{"formula": "MnNi5", "sg": "Cmmm, no. 65", "xc": "r2SCAN", "mass that the first step takes up as Al [%]": 5.2}